Computed values

compound & method & remark & calculated E$_g$ (with band tails) [eV] \\
\hline
SiScSrON glass (25.3 at.% Si, 10.7 at.% Sc, 3.6 at.% Sr, 41.1 at.% O and 19.4 at.% N) & r2SCAN & a learned potential made the glass & 3.341 \\
LaSiTaON glass (15.4 at.% La, 13.4 at.% Si, 9.6 at.% Ta, 37 at.% O and 24.6 at.% N) & HSE06 & a learned potential made the glass & 3.60 \\
MgSiTiON glass (21.1 at.% Mg, 19.4 at.% Si, 2.6 at.% Ti, 40.4 at.% O and 16.5 at.% N) & r2SCAN & a learned potential made the glass & 2.889 \\
silicon aluminum oxide glass (Al/(Si+Al) = 0.36) & HSE06 & a learned potential made the glass & 5.852 \\
aluminum silicon yttrium scandium oxide glass (Si/(Al+Si+Y+Sc) = 0.1, Y/(Al+Si+Y+Sc) = 0.1, Sc/(Al+Si+Y+Sc) = 0.05) & HSE06 & a learned potential made the glass & 5.323 \\
AlSiON glass (23.1 at.% Al, 16.8 at.% Si, 43.9 at.% O and 16.2 at.% N) & HSE06 & a learned potential made the glass & 4.368 \\